With PBEsol with spin–orbit coupling, we obtain for SrPtSi3 (I4mm, No. 107) an electron-phonon coupling parameter λ_ep of 0.42, a proportion of the total e-ph coupling strength λ carried by the three lowest-lying branches of 23 %, a SC transition temperature (Tc) of 0.57 K, a superconducting critical temperature T_c (anisotropic calculation) of 0.61 K, a McMillan superconducting critical temperature of 0.69 K and a critical temperature T_c estimated with the Allen–Dynes equation of 0.71 K.
With PBEsol with spin–orbit coupling, we obtain for L21 AgAuZn2 an electron-phonon coupling parameter λ_ep of 0.45, a proportion of the total e-ph coupling strength λ carried by the three lowest-lying branches of 56 %, a SC transition temperature (Tc) of 0.29 K, a superconducting critical temperature T_c (anisotropic calculation) of 0.34 K, a McMillan superconducting critical temperature of 0.36 K and a critical temperature T_c estimated with the Allen–Dynes equation of 0.37 K.